SnAu (Pm-3m)
functional: PET-MAD-S 1.6 (machine-learned potential)
conventional cell volume (Z = 1): 43.17 Å³

W<sub>4</sub>Zr<sub>3</sub>HfN<sub>4</sub> (I4mm)
functional: OFR2
conventional cell volume (24 atoms): 319.5 Å³

Al<sub>3</sub>Pt<sub>4</sub>Ir<sub>4</sub>Sc<sub>7</sub>CsTe<sub>2</sub> (Pmmm)
functional: r²SCAN
conventional cell volume: 428.8 Å³
number of formula units Z: 1

PdPt<sub>3</sub>Se<sub>8</sub> (C2/m)
functional: r2SCAN+D3(BJ)
conventional cell volume (24 atoms): 537.7 Å³

PtIrScMg (F-43m)
functional: LDA
conventional cell volume: 245.4 Å³
number of formula units Z: 4

AlLaSeS (Pm)
functional: rSCAN
conventional cell volume: 95.26 Å³
number of formula units Z: 1
volume per atom: 23.82 Å³

Cr<sub>2</sub>Ti<sub>2</sub>HfN<sub>5</sub> (R3m)
functional: HSE06
conventional cell volume (hexagonal axes): 289.8 Å³
number of atoms in the cell: 30
volume per atom: 9.660 Å³

Eu<sub>6</sub>Na<sub>16</sub>C (Im-3m)
functional: PBE+U
conventional cell volume: 1740 Å³
number of formula units Z: 2

VRuLaSi<sub>2</sub> (I-4m2)
functional: PET-OMat-S (machine-learned potential)
conventional cell volume: 180.4 Å³
number of formula units Z: 2

Ag<sub>2</sub>ClF (P4/mmm)
functional: r2SCAN+rVV10
conventional cell volume: 70.63 Å³
number of atoms in the cell: 4

Ga<sub>3</sub>SrSi (I4mm)
functional: HSE06
conventional cell volume (Z = 2): 209.8 Å³

Sn<sub>2</sub>AgNi<sub>2</sub>Pd (Cmmm)
functional: HSE12s
conventional cell volume: 214.0 Å³
number of atoms in the cell: 12
volume per atom: 17.83 Å³

Sc3ZnO (Cmcm)
functional: r²SCAN
conventional cell volume (20 atoms): 332.2 Å³
volume per atom: 16.61 Å³

Pt4GeSi3 (Pm)
functional: LDA
conventional cell volume (8 atoms): 119.8 Å³
volume per atom: 14.97 Å³

In<sub>2</sub>Ag<sub>3</sub>Ge (P6/mmm)
functional: HSE06
conventional cell volume: 134.5 Å³
number of atoms in the cell: 6

KMgZr2F11 (Cm)
functional: r²SCAN
conventional cell volume (Z = 2): 430.8 Å³
volume per atom: 14.36 Å³

Rh<sub>5</sub>AgNi (R3m)
functional: PET-OMat-S (machine-learned potential)
conventional cell volume (hexagonal axes): 296.5 Å³
number of atoms in the cell: 21
volume per atom: 14.12 Å³

Ga<sub>6</sub>PAs<sub>5</sub> (C2)
functional: r²SCAN
conventional cell volume (Z = 2): 535.3 Å³

SnHfS<sub>4</sub> (P-3m1)
functional: rev-vdW-DF2
conventional cell volume (Z = 1): 135.0 Å³

TiGaO (P4/nmm)
functional: PBEsol
conventional cell volume (Z = 2): 81.67 Å³

TiZrSrBaO<sub>6</sub> (I-4)
functional: PBEsol
conventional cell volume: 263.7 Å³
number of formula units Z: 2

Ag<sub>3</sub>Ni<sub>2</sub>La (P6/mmm)
functional: r²SCAN
conventional cell volume: 108.5 Å³
number of formula units Z: 1

MgHfO3 (R3c)
functional: PBE
conventional cell volume (hexagonal axes, Z = 6): 347.3 Å³

YAgZn2 (Fm-3m)
functional: r²SCAN
conventional cell volume (16 atoms): 292.6 Å³